formula; symmetry; theory; remark; result
Li2Sr4Mn3P6; Cmcm; PBE; -; total spin moment 0.00 μB per formula unit
ScMnNi; Imma; r2SCAN; -; net magnetic moment 3.01 μB/formula unit
Ta3Te2; No. 139; LDA; -; total magnetic moment 0.00 μB per formula unit
C15 NbCo2; -; HSE06; in its own antiferromagnetic order; total spin moment 0.00 μB per formula unit
LiBe3O2(BO3); No. 4; r2SCAN; -; total magnetic moment 0.00 μB per formula unit
Pd3Bi2S2; No. 199; r2SCAN; -; net magnetic moment 0.00 μB per formula unit
Nd4Si2O7Te2Se; No. 141; r2SCAN; 4f moments left out; magnetic moment 0.00 μB/formula unit
LiAgTe2F10; No. 13; r2SCAN+D4; -; net moment per formula unit 0.00 μB